- RbPoO3H [No. 2]: r2SCAN shifted to the HSE06 gap long-wavelength index of refraction 1.88, electronic part of the relative permittivity (εel) 3.52, n(589 nm) 1.92, optical birefringence (λ → ∞) 0.117, birefringence at 589 nm 0.135, V-number 27
- TiFe2Co5 intermetallic [No. 139]: r2SCAN ⟨V_Bader⟩(Ti) 9.2 Å3, ⟨V_Bader⟩(Fe) 10.9 Å3, ⟨V_Bader⟩(Co) 12.6 Å3
- bilayer with WSi2N4 on top of PbFI: HSE06 with r2SCAN's spin-orbit shift calculated bandgap of PbFI 2.77 eV, calculated bandgap of WSi2N4 2.73 eV
- NiW8 intermetallic [No. 139]: SG4 density of electronic states g(E) within roughly 0.2 eV on either side of the Fermi level 0.780 states/eV per atom
- ZrNbAs (zirconium niobium arsenide) [No. 62]: r2SCAN density 7.85 g/cm³, formation energy ΔEcp relative to the most competing phases -97 meV/atom, atomization energy per atom 5.99 eV atom⁻¹, total density of states (TDOS) at EF 0.46 per eV per atom
- MgNb2Ir2Zn3 [I-42d]: HSE06 calculated smallest direct gap 1.31 eV, calculated electronic band gap Eg with SOC included 0.77 eV
- Ge4TeSe3 [R3m]: r2SCAN+rVV10 ∂Pa/∂T at constant strain at 300 K 2.1 MPa/K, compressive thermal stress along b per unit temperature rise in a fixed cell at 300 K 2.1 MPa/K, thermal pressure slope ∂Pth/∂T along c at 300 K 0.91 MPa/K
- ML α-In2Se3 (tetrahedral In down) on a NiTe2 electrode: r2SCAN+rVV10 unrelaxed W_sep 0.252 J/m², interlayer distance 3.476 Å, contact work function 4.649 eV, change in vacuum level upon adsorption of the 2D material 1.275 eV
- 1T-RhTe2 [P-3m1]: r2SCAN+rVV10 S11 + S12 at 0 K 7.37 1/TPa, S13 at 0 K -4.27 1/TPa, S33 at 0 K 21.4 1/TPa
- Hf5In intermetallic [No. 65]: r2SCAN enthalpy of formation -0.10 eV atom⁻¹
- Rh3IrZn4 intermetallic [No. 123]: r2SCAN real dielectric function ε1(633 nm) -1.5, optical dielectric constant (imaginary part, 633 nm) 8.6
- InSn intermetallic [No. 141]: r2SCAN+D3(BJ)-ATM V/N 26.4 A^3/atom
- ordered V2Ga0.5Al0.5 [No. 65]: r2SCAN dNN(V–V) 2.52 Å, distance between the nearest vanadium and aluminum atoms 2.69 Å, distance between the nearest vanadium and gallium atoms 2.69 Å
- ordered CoGe0.625Si0.375 [No. 146], neutral Co-on-Ge antisite (Co_{Ge}) (site 3 of 3), supercell size: 32 atoms, reference: pure elements: r2SCAN+rVV10 E_form 0.50 eV
- stannite CdCu2SiTe4: mBEEF calculated band gap 0.77 eV
- ordered In0.25Al0.75Bi [No. 156]: PBEsol bulk modulus K 41 GPa
- a-SiON (37 at.% Si, 40.9 at.% O and 22 at.% N): r2SCAN+rVV10 (remark: a learned potential made the glass) high-frequency dielectric constant ε∞ 2.81, static relative permittivity 5.61
- ZrTaCr2C4 (zirconium tantalum chromium carbide) [No. 166]: PBEsol net magnetization 0.36 Bohr magnetons per atom
- monolayer MoTe2 on NbN(100): r2SCAN+rVV10 interlayer distance 2.94 Å, contact work function 3.13 eV, change in vacuum level upon adsorption of the 2D material 0.801 eV
- CuMo2SbO8 [C2/c]: HSE06 + SOC Seebeck coefficient at zero doping and 900 K with 1/τ(E) ∝ DOS(E) -845 μV K⁻¹
- SrTiN2 (001) covered by FeCo (110): r2SCAN+rVV10 (remark: this method failed a lab check: work of separation) ideal work of separation 1.21 J/m²
- Cd4ZnSSeTe3 [No. 8]: r2SCAN (remark: doubtful) hole effective mass mh* harmonically averaged over directions 0.235 mₑ
- Ag2GeS3 [No. 9], hole transport: HSE06 + SOC maximum PF/τ at 300 K 14 ×10¹⁰ W/(m K² s), maximum PF/τ at 600 K 24 ×10¹⁰ W/(m K² s), maximum PF/τ at 900 K 32 ×10¹⁰ W/(m K² s)
- B1 magnesium telluride: r2SCAN+rVV10 modulus of rigidity (G) 35.3 GPa, elastic modulus (E) 86.3 GPa